DFT results

| crystal | space group | case | theory | remark | result |
|---|---|---|---|---|---|
| BaTi2F10 | No. 15 | tantalum replacing titanium, optimal growth conditions for forming the defect | r2SCAN with HSE06 band edges | further charges may be stable; Its formation energy is below zero at every Fermi level, so either the crystal takes up this defect in bulk, or a competing phase that would limit it isn't listed | formation energy with Fermi level in mid gap -1.98 eV |
| ordered W0.5Mo0.5S0.5Se1.5 | No. 11 | - | r2SCAN+D3(BJ) | doubtful | mean electron effective mass 0.84 m_e |
| Pt2ZnIn2 | No. 164 | - | r2SCAN meta-GGA | - | wavelength (dip in reflectance) 620 nm; reflectance (dip in reflectance) 39 % |
| Pa2N3Cl | No. 12 | - | r2SCAN+rVV10 shifted to the HSE06 gap | - | onset of direct absorption at 1 per μm 3.23 eV; computed onset above band gap 0.06 eV; onset of direct absorption at 10 per μm 3.35 eV; direct absorption at 589 nm 0.00 per μm; efficiency of an ideal solar cell 0.5 μm thick by direct absorption 2.6 % |
| RbCrSn2Cl8 | No. 2 | 119Sn Mössbauer resonance | r2SCAN+rVV10 | - | isomer shift against CaSnO3 or SnO2 (Sn) 4.06 mm/s; quadrupole splitting (Sn) 0.96 mm/s; field gradient Vzz (Sn) -11.5 ×10²¹ V/m²; field gradient's asymmetry (Sn) 0.23 |
| CrVO4-type InPO4 | Cmcm | - | r2SCAN meta-GGA | - | nearest neighbours (P–O) 1.51 Å; nearest neighbours (In–O) 2.08 Å |
| Zr2ZnAl | No. 139 | - | r2SCAN meta-GGA | - | states at the Fermi level per eV per atom of its element (Zr 4d) 1.21; states at the Fermi level per eV per atom of its element (Zn 3d) 0.015; states at the Fermi level per eV per atom of its element (Al 3p) 0.31 |
| Y3Ru2In | No. 123 | - | r2SCAN meta-GGA | - | formation energy -0.47 eV/atom |